| Compound | Symmetry | Functional | Remark | Result |
|---|---|---|---|---|
| RbLiFe2O4 | P-62c | r²SCAN | - | unit cell volume 250.1 Å³; number of formula units Z 2 |
| MgHg2ZnO4 | Pmmm | MACE-MPA-0 (machine-learned potential) | - | unit-cell volume 104.4 Å³; number of formula units Z 1 |
| NaPbLaBr6 | P3 | PBEsol | - | volume of the unit cell (9 atoms) 252.0 Å³; volume per atom 28.00 Å³ |
| In2O3 | Pnma | r²SCAN | - | volume of the unit cell (20 atoms) 237.8 Å³ |
| K2Si2O5 | Cc | LAK | - | volume of the unit cell (Z = 12) 1637 Å³ |
| Cd7P10 | Fdd2 | r²SCAN | - | unit-cell volume 2973 Å³; number of formula units Z 8 |
| CaAu2AgZn2 | P-3m1 | PBEsol | - | unit cell volume 110.8 Å³; number of formula units Z 1 |
| CuTi2As3 | P-4m2 | r²SCAN | - | volume of the conventional unit cell 96.50 Å³; number of atoms in the cell 6 |
| L12 PtNi3 | Pm-3m | PBE | - | unit cell volume 48.82 Å³; number of atoms in the cell 4; volume per atom 12.20 Å³ |
| Ba5Bi5O13 | C2 | r2SCAN+rVV10 | - | volume of the unit cell 1634 Å³; number of formula units Z 4; volume per atom 17.76 Å³ |
| LaRhSi3 | I4mm | PET-OMat-S (machine-learned potential) | - | cell volume V (Z = 2) 181.5 Å³ |
| ordered Na0.5Li0.5BH4 | Amm2 | PBEsol | - | cell volume V (24 atoms) 205.3 Å³; volume per atom 8.553 Å³ |
| CdZnSeTe | R3m | PBE | - | cell volume V (hexagonal axes) 356.7 Å³; number of formula units Z 3 |
| SrGeTeO6 | P312 | r²SCAN | - | unit-cell volume 121.6 Å³; number of atoms in the cell 9 |
| CuGa2PS6 | Cc | LDA | - | unit-cell volume (Z = 4) 774.4 Å³; volume per atom 19.36 Å³ |
| K4NpO2(SO4)2Cl | P2/c | r²SCAN | - | unit cell volume 637.2 Å³; number of atoms in the cell 36 |
| LaNi2Ge2 | I4/mmm | SevenNet-0 (machine-learned potential) | - | volume of the unit cell (10 atoms) 175.6 Å³ |
| SrCuAuP | P4/nmm | r²SCAN | - | volume of the unit cell 164.5 Å³; number of atoms in the cell 8; volume per atom 20.56 Å³ |
| CuB2O4 | C2/c | r²SCAN | not the ground state | cell volume V (28 atoms) 223.3 Å³; volume per atom 7.975 Å³ |
| AlGaAs2 | P3m1 | PET-MAD-S 1.6 (machine-learned potential) | - | cell volume 91.57 Å³; number of formula units Z 1; volume per atom 22.89 Å³ |
| Pt5Cu4 | I4/mmm | HSE06 | - | unit cell volume 250.1 Å³; number of atoms in the cell 18 |
| Li3AgAuBr5 | Imm2 | PBE+D3(BJ) | - | unit cell volume 428.5 Å³; number of atoms in the cell 20 |
| LuCuMgS3 | Cmcm | HSEsol | - | cell volume V (24 atoms) 413.0 Å³ |
| Sc2Mn3O8 | Cmce | PBE+U | - | volume of the conventional unit cell (Z = 4) 603.2 Å³ |